{"compound": "CaSc2Au3", "space_group": "P4/mmm", "method": "PET-MAD-S 1.6 (machine-learned potential)", "lowest Γ-point phonon frequency excluding acoustic modes (imaginary reported as negative) [cm⁻¹]": 47.01}
{"compound": "strontium lanthanum tantalum nitride Sr2LaTaN4", "space_group": "Pmn2_1", "method": "r2SCAN", "static dielectric constant ε_0": 13.2}
{"compound": "chalcopyrite InGaP2", "space_group": "I-42d", "system": "phosphorus on the indium site (PIn)", "method": "r2SCAN with HSE06 band edges", "zero-phonon line for hole capture in charge state 0 [eV]": 1.10, "reorganisation energy λ for hole capture by a centre of charge 0 [eV]": 0.26, "⟨ħω⟩ (h⁺ capture, initial q = 0) [meV]": 31, "lower bound on the HR factor for hole capture at charge 0": 8.5, "classical activation energy for non-radiative capture of a hole by the defect with charge 0 [eV]": 0.66, "PL band maximum ħω_max for radiative capture of a VBM hole in charge state 0 [eV]": 0.84}
{"compound": "melt-quenched amorphous Ge19Sb28Se21Te32", "method": "r2SCAN+rVV10", "remark": "a learned potential made the glass", "density [g/cm^3]": 5.514, "Young's modulus E [GPa]": 23.929, "mean coordination number (MCN)": 2.796, "mean bond length [Å]": 2.721, "formation energy per atom (E_form) [eV/atom]": -0.035}
{"compound": "WMnP2", "space_group": "P63/mmc", "method": "r2SCAN", "logarithmic derivative of the magnetic moment with respect to volume": 2.01, "bulk modulus B [GPa]": 146}
{"compound": "molybdenum sulfide selenide", "space_group": "P-6m2", "method": "r2SCAN+rVV10", "maximum phonon wavenumber [cm⁻¹]": 461, "highest LO phonon frequency at Γ [cm⁻¹]": 461, "average phonon frequency [cm⁻¹]": 248, "equivalent Debye temperature for the first phonon frequency moment [K]": 477, "widest gap in the phonon density of states [cm⁻¹]": 32, "ZPE [meV/atom]": 46.2}
{"compound": "intermetallic MgIn3Ga4", "space_group": "C2/m", "method": "r2SCAN", "width of the hyperbolic region [eV]": 0.00, "average imaginary part of the interband relative permittivity (800–2500 nm)": 84}
{"compound": "Ag5 S7 Si2", "space_group": "Cc", "method": "r2SCAN", "V/N [A^3/atom]": 21.4}
{"compound": "intermetallic Mg6Pd7Al16", "space_group": "Fm-3m", "method": "r2SCAN", "single-crystal elastic constant C11 [GPa]": 166, "single-crystal elastic constant C12 [GPa]": 82.0, "single-crystal elastic constant C44 [GPa]": 56.7}
{"compound": "intermetallic Hf2Hg", "space_group": "I4/mmm", "method": "r2SCAN", "ħω_p [eV]": 4.05, "rms Fermi velocity ⟨v_F²⟩^(1/2) [×10⁵ m/s]": 4.34, "product of resistivity and mean free path [×10⁻¹⁶ Ω m²]": 14.5, "minimum plasma frequency [eV]": 3.15, "largest intraband plasma frequency [eV]": 4.44, "resistivity–mean free path product along the best axis [×10⁻¹⁶ Ω m²]": 12.1}
{"compound": "intermetallic Pu3Cd", "space_group": "P4mm", "method": "rMS-RPBEl", "net spin moment [μB/atom]": 0.00}
{"compound": "calcium molybdenum oxide Ca3MoO6", "space_group": "R-3", "method": "HSE06", "net spin moment [μB/atom]": 0.00}
{"compound": "KTlHfTe3", "space_group": "P21/m", "method": "r2SCAN+rVV10", "heat of formation [eV/atom]": -0.93}
{"compound": "BaPbSi2O6", "space_group": "Cmcm", "method": "r2SCAN", "effective mass of holes in the a direction [mₑ]": 1.4, "hole mass parallel to the c-axis [mₑ]": 13, "hole mass along the b-axis [mₑ]": 36}
{"compound": "Be1 F1 H1", "space_group": "I2_12_12_1", "system": "under biaxial strain of -1% in the (100) plane", "method": "HSE06+BSE", "E_b (lowest direct exciton) [eV]": 1.666, "lowest bright exciton energy [eV]": 6.284, "refractive index at λ = 589 nm from the Bethe–Salpeter equation": 1.568}
{"compound": "MgAl2O4", "space_group": "R3m", "method": "HSE06", "calculated minimum direct band gap [eV]": 6.486}
{"compound": "barium bismuth telluride BaBi2Te4", "space_group": "R-3m", "method": "rVV10", "V/N [A^3/atom]": 38.3}
{"compound": "C11H24BrNO2", "space_group": "P-1", "method": "r2SCAN+rVV10", "calculated lowest direct bandgap [eV]": 4.85}
{"compound": "HgNb2Te4", "space_group": "P3m1", "method": "r2SCAN+rVV10", "heat of formation [eV/atom]": -0.43}
{"compound": "manganese niobium sulfide MnNb4S8", "space_group": "P6_3/mmc", "method": "r2SCAN", "mean net atomic charge of Mn from Bader analysis [e]": 1.28, "mean net atomic charge of Nb from Bader analysis [e]": 1.62, "mean net atomic charge of S from Bader analysis [e]": -0.97}
{"compound": "La2TiO5", "space_group": "Pnma", "system": "Cl on O's site, site 4c at 0.26 0.25 0.38", "method": "r2SCAN with HSE06 band edges", "unpaired-spin count for q = +1": 0.00, "unpaired-spin count for q = 0": 1, "unpaired-spin count for q = -1": 0.00}
{"compound": "thallium bismuth telluride", "space_group": "R-3m", "method": "PBEsol", "heat of formation [eV/atom]": -0.28}
{"compound": "B2 Br1 La1 O4", "space_group": "P-1", "method": "r2SCAN", "electronic band gap at the r2SCAN level without SOC [eV]": 3.96}
{"compound": "intermetallic SrPt3Cu2", "space_group": "P6/mmm", "method": "r2SCAN+rVV10", "V/N [A^3/atom]": 17.2}